Calculated properties

Calculations on Ti2YCaO6 (space group Imm2) (double counting: following, kelvin: 600) with PBEsol+DMFT at 600 K yield a magnetic-ion PDOS normalized to the total DOS at the poorer DMFT gap edge (0 when the gap is absent or determined by a wide band) of 0.0 % and an electronic heat capacity coefficient by DMFT of 17 mJ/(mol K²).
Calculations on Nb4NiC2S4 (space group P2/m) with PBEsol+DMFT at 600 K with a fixed double counting yield a magnetic-ion PDOS normalized to the total DOS at the poorer DMFT gap edge (0 when the gap is absent or determined by a wide band) of 0.0 % and an electronic heat capacity coefficient by DMFT of 31 mJ/(mol K²).